DFT results

With r²SCAN shifted to the HSE06 gap with spin–orbit coupling, we obtain for tetragonal URb4S5 (I4/m) a calculated onset above band gap of 0.25 eV, an onset of direct absorption at 10 per μm of 2.17 eV, a direct absorption at 589 nm of 6.2 per μm and an efficiency of an ideal solar cell 0.5 μm thick by direct absorption of 18.9 %.

Calculations on rhombohedral ScAgS2 (R3m) with r²SCAN shifted to the HSE06 gap yield a calculated onset above band gap of 0.94 eV, an onset of direct absorption at 10 per μm of 3.23 eV, a direct absorption at 589 nm of 0.00 per μm and an efficiency of an ideal solar cell 0.5 μm thick by direct absorption of 2.1 %.